Simulation summary

At the PET-OMat-S (machine-learned potential) level, Ru5Co3 [P3m1] shows a unit cell volume of 102.5 Å³, a number of atoms in the cell of 8 and a volume per atom of 12.81 Å³.
At the DFT-PBEsol level, orthorhombic V2AgS4 [Imm2] shows a volume of the unit cell (14 atoms) of 258.6 Å³ and a volume per atom of 18.47 Å³.
According to HSE06+D3, tetragonal ZnIn2GeN4 [I-42m] has a conventional cell volume of 208.2 Å³, a number of atoms in the cell of 16 and a volume per atom of 13.01 Å³.
According to r2SCAN+rVV10, tetragonal Ag2ZnSiTe4 [I-42m] has a unit-cell volume (Z = 2) of 470.9 Å³.
At the optB88-vdW level, C2H6ISb [Pbca] shows a unit-cell volume of 1201 Å³, a number of formula units Z of 8 and a volume per atom of 15.01 Å³.
According to r2SCAN+rVV10, rhombohedral CdAlAsTe [R3m] has a volume of the unit cell (hexagonal axes) of 334.4 Å³ and a number of formula units Z of 3.
At the DFT-r2SCAN level, CuSi [Immm] shows a unit cell volume (Z = 4) of 110.6 Å³ and a volume per atom of 13.82 Å³.
According to DFT-HSE06, Ba4Ga [I4/m] has a unit cell volume of 519.2 Å³ and a number of formula units Z of 2.
According to SevenNet-0 (machine-learned potential), orthorhombic YIrAl [Imma] has a cell volume (Z = 4) of 222.3 Å³ and a volume per atom of 18.53 Å³.
According to r2SCAN+rVV10, orthorhombic Rb2Ce2S5 [Cmce] has a volume of the conventional unit cell of 946.4 Å³ and a number of atoms in the cell of 36.
At the PET-OMat-S (machine-learned potential) level, TiTaRuCo [P4mm] shows a unit cell volume of 58.61 Å³, a number of formula units Z of 1 and a volume per atom of 14.65 Å³.
At the Stillinger-Weber (force field) level, tetragonal Zn2SSe [P-4m2] shows a cell volume of 170.8 Å³ and a number of atoms in the cell of 8.